Computed values

Crystal; Symmetry; System; Method; Remark; Result
NiPt3Se8; R-3m; -; r²SCAN+rVV10; -; formation energy -0.4 eV/atom
Er2Pt on Ge(001); -; -; DFT (r2SCAN); -; interface energy -0.74 J/m²
SnO2 (tin oxide); Pbcn; T = 600 K; DFT (r2SCAN); -; "lattice thermal conductivity within one 100 nm grain (a) 5.8 W/(m K); lattice thermal conductivity within one 100 nm grain (b) 7.0 W/(m K); lattice thermal conductivity within one 100 nm grain (c) 5.6 W/(m K)"
Pd-In compound Pd7In; -; thin film exposing the (100) face, thickness ≈ 8 Å, Mg substituted for the outermost In; DFT (PBEsol); -; "mean distance to the nearest neighbour 2.710 Å; height between the outermost atoms 6.025 Å; distance from a replaced site to the nearest atom of the rest of the film 2.713 Å"
V5GeSi2; I4/mcm; -; DFT (r2SCAN); -; resistivity times mean free path along worst axis 17.7 ×10⁻¹⁶ Ω m²
Hf-Zr-Al compound HfZr2Al; P4/mmm; -; DFT (r2SCAN); -; bulk modulus 106 GPa
YAg(CO3)2; C2/c; -; DFT (r2SCAN); -; "mean Bader basin volume (Ag) 21.1 Å³; mean Bader basin volume (Y) 12.1 Å³; mean Bader basin volume (C) 2.9 Å³; mean Bader basin volume (O) 14.0 Å³"
Pd-Pt-Bi compound Pd6PtBi; P4/mmm; -; DFT (r2SCAN); -; "electrons per atom (filled shells, Bi 6p) 2.9; band centre from the Fermi level (filled shells, Bi 6p) -4.58 eV"
AgZn2GaSe4; I-42m; electrons; HSE06+SOC; -; "Seebeck coefficient at 900 K (doping 1e+18 per cm³) -380 μV/K; Seebeck coefficient at 900 K (doping 1e+19 per cm³) -194 μV/K; Seebeck coefficient at 900 K (doping 1e+20 per cm³) -66 μV/K"
pyrochlore Tm2Mn2O7; -; -; hybrid DFT (HSE06); 4f moments left out; sizes of the largest moments within atomic spheres (Mn) 2.70 μB
PbPdIrO6 (lead palladium iridium oxide); P-31c; -; DFT (r2SCAN); -; "energy above hull 51 meV/atom; cohesive energy 4.23 eV/atom; density 8.24 g/cm³; formation energy with spin-orbit coupling -0.753 eV/atom"
Na3Pa2NpTe6 (sodium protactinium neptunium telluride); C2/m; -; r²SCAN+rVV10; -; "sizes of spin moments (with spin-orbit coupling, Pa) 1.33 μB; sizes of spin moments (with spin-orbit coupling, Np) 3.75 μB"
CdSn2HgSe4 (cadmium tin mercury selenide); P2/m; -; PET-OMat-S (machine-learned potential); -; "shear modulus (Hill average) 14.14 GPa; Young's modulus (Hill average) 38.84 GPa; Poisson's ratio (Hill average) 0.373; longitudinal speed of sound in a polycrystal 3.173 km/s; transverse speed of sound in a polycrystal 1.429 km/s; elastic Debye temperature 162.0 K"
Ca2YNbO6; P21/c; electrons; HSE06+SOC; -; "Seebeck coefficient at 600 K (doping 1e+18 per cm³) -686 μV/K; Seebeck coefficient at 600 K (doping 1e+19 per cm³) -489 μV/K; Seebeck coefficient at 600 K (doping 1e+20 per cm³) -304 μV/K; Seebeck coefficient at 600 K (doping 1e+21 per cm³) -155 μV/K"
CrB-type ScSi; -; -3% uniaxial strain parallel to [010]; CHGNet 0.3.0 (machine-learned potential); -; volume 18 Å³/atom
Fr2BaCl4; I4/mmm; -; hybrid DFT (HSE06); -; calculated band gap 5.6 eV
K6MgO4 (potassium magnesium oxide); P63mc; -; DFT (r2SCAN); -; "highest phonon frequency 516 cm-1; highest longitudinal phonon frequency at gamma 516 cm-1; mean phonon frequency 211 cm-1; Debye temperature of the mean phonon frequency 404 K; widest phonon gap 46 cm-1; zero point energy 39.2 meV/atom"
HfRh3Si2 (hafnium rhodium silicide); C2/m; -; DFT (r2SCAN); -; "nearest neighbours (Rh–Si) 2.26 Å; nearest neighbours (Hf–Rh) 2.85 Å; nearest neighbours (Hf–Si) 2.90 Å"
Y2Ga2Se (yttrium gallium selenide); R-3m; -; SevenNet-0 (machine-learned potential); -; "shear modulus (Hill average) 21.27 GPa; Young's modulus (Hill average) 57.65 GPa; elastic constant C11 97.92 GPa; elastic constant C12 54.01 GPa; elastic constant C13 54.27 GPa; elastic constant C33 79.83 GPa"
MgScPtAu; F-43m; on the lattice of MgScPtCu; DFT (PBEsol); -; "density of states within about 0.2 eV of the Fermi level 0.441 states/eV per atom; mean Fermi velocity 8.442 10⁵ m/s"
orthorhombic Mn2B; -; -; DFT (r2SCAN); -; "rms displacement along one axis at 0 K (Mn) 0.036 Å; rms displacement along one axis at 0 K (B) 0.058 Å"
Li2ZnGeO4; Pmn21; -; DFT (r2SCAN); -; "electronic permittivity 3.10; ionic permittivity 3.46; refractive index 1.76; birefringence 0.080; reflectance below the gap 0.076; electronic polarisability 8.41 Å³ per formula unit"
CaZnSbH; P3m1; -; DFT (r2SCAN); -; "energy above hull 0.0 meV/atom; cohesive energy 2.76 eV/atom; density 4.83 g/cm³; formation energy with spin-orbit coupling -0.652 eV/atom"
CuCoAlO4 (copper cobalt aluminum oxide); P4122; -; r²SCAN+U; One compound that might be among its lowest competing phases, Cu5Co19O32 (structure by analogy, space group R3m, with 56 atoms in its primitive cell), went uncalculated, so the energy above the hull may be too low; energy above hull 18 meV/atom